| Crystal | Symmetry | Functional | Result |
|---|---|---|---|
| HfNbBi | C2/m, #12 | r2SCAN | unit-cell volume (Z = 4) 283.0 Å³ |
| HfAgZn | P4/nmm, #129 | PBEsol | unit-cell volume (6 atoms) 103.8 Å³ |